First-principles data

formula & space group & theory & result \\
\hline
tetragonal GaFe$_{9}$Sc$_{2}$ & P4/mmm, no. 123 & DFT (PBEsol) & unit cell volume (Z = 1) 151.5 Å³ \\
tetragonal ZrMgN$_{2}$ & I4$_{1}$/amd, no. 141 & r2SCAN meta-GGA & cell volume V (Z = 4) 182.9 Å³; volume per atom 11.43 Å³ \\
trigonal BeCaNH & P3m1, no. 156 & SevenNet-0 (machine-learned potential) & unit cell volume 41.09 Å³; number of formula units Z 1 \\
cubic GeC$_{2}$N$_{4}$ & Pn-3m, no. 224 & TPSS & conventional cell volume 333.0 Å³; number of formula units Z 2; volume per atom 23.78 Å³ \\
orthorhombic ZnMo$_{3}$Si$_{5}$ & Fdd2, no. 43 & r2SCAN meta-GGA & conventional cell volume 981.4 Å³; number of formula units Z 8; volume per atom 13.63 Å³ \\
NbRu2Al3 & P4/mmm & DFT-LDA & conventional cell volume 83.82 Å³; number of atoms in the cell 6 \\
tetragonal PdIrSr$_{2}$O$_{6}$ & I4/m, no. 87 & PET-OMat-S (machine-learned potential) & cell volume V (20 atoms) 266.3 Å³ \\
tetragonal Ba$_{5}$H$_{2}$O$_{2}$I$_{4}$ & P-4, no. 81 & r²SCAN+rVV10 & conventional cell volume 839.5 Å³; number of atoms in the cell 26 \\
hexagonal NbLaSi$_{3}$ & P6$_{3}$/mmc, no. 194 & r2SCAN meta-GGA & unit cell volume (10 atoms) 195.6 Å³; volume per atom 19.56 Å³ \\
tetragonal Mo$_{3}$Ti & P4/mmm, no. 123 & r2SCAN meta-GGA & cell volume V (4 atoms) 62.52 Å³ \\
orthorhombic PdCoSi$_{2}$ & Pmc2$_{1}$, no. 26 & HSE06 hybrid DFT & volume of the conventional unit cell 103.1 Å³; number of formula units Z 2 \\
CaMgRh2Ge2 & P-3m1 & r2SCAN meta-GGA & conventional cell volume (6 atoms) 109.3 Å³ \\
hexagonal Pb$_{2}$PtRhTi$_{2}$ & P-6m2, no. 187 & PET-OMat-S (machine-learned potential) & unit cell volume 111.3 Å³; number of formula units Z 1; volume per atom 18.56 Å³ \\
trigonal Sn$_{2}$Pd$_{4}$Sr$_{3}$As$_{2}$ & P-3m1, no. 164 & r2SCAN meta-GGA & cell volume V 268.5 Å³; number of atoms in the cell 11 \\
rhombohedral Zn$_{3}$HgCd$_{3}$Se$_{7}$ & R3m, no. 160 & DFT (PBEsol) & conventional cell volume (hexagonal axes, 42 atoms) 1078 Å³; volume per atom 25.68 Å³ \\
trigonal Ga$_{4}$ScBN$_{6}$ & P3m1, no. 156 & DFT (PBEsol) & unit cell volume 131.4 Å³; number of atoms in the cell 12 \\
rhombohedral GaHgSSe & R3m, no. 160 & rVV10 & unit cell volume (hexagonal axes) 601.4 Å³; number of atoms in the cell 24 \\
TiNb5Co4Ni2 & Imm2 & DFT (PBEsol) & cell volume V 324.7 Å³; number of formula units Z 2 \\
orthorhombic Al$_{4}$Rh$_{3}$Ru & Pmmm, no. 47 & optB88-vdW & unit cell volume 109.6 Å³; number of formula units Z 1; volume per atom 13.70 Å³ \\
cubic InBF$_{4}$ & F-43m, no. 216 & HSE06 hybrid DFT & cell volume (24 atoms) 431.5 Å³ \\
orthorhombic ZrSSe & Imma, no. 74 & PET-OMat-S (machine-learned potential) & volume of the conventional unit cell (24 atoms) 606.0 Å³ \\
Fe2P-type Mn$_{2}$P & - & r2SCAN meta-GGA & cell volume (9 atoms) 112.0 Å³ \\
trigonal Pd$_{4}$Nb$_{3}$C$_{3}$ & P-3, no. 147 & r2SCAN meta-GGA & cell volume V (Z = 4) 524.8 Å³; volume per atom 13.12 Å³ \\
trigonal AlGa$_{5}$N$_{3}$As$_{3}$ & P31m, no. 157 & DFT (PBEsol) & volume of the unit cell (12 atoms) 197.5 Å³ \\